Li3PSe4 [#215] | SevenNet-0 (machine-learned potential) (remark: without LO-TO splitting) | highest optical phonon frequency at Γ 394 cm-1
TiCoPtAl [#216] | r²SCAN | bare Drude plasma energy 1.75 eV | lowest plasmon frequency 17.31 eV | onset of interband transitions 0.73 eV | absorptance averaged over the solar spectrum in the opaque limit 50 % | visible transmittance T_vis at a film thickness of 10 nm 17 % | interband ε2 averaged over 800–2500 nm 13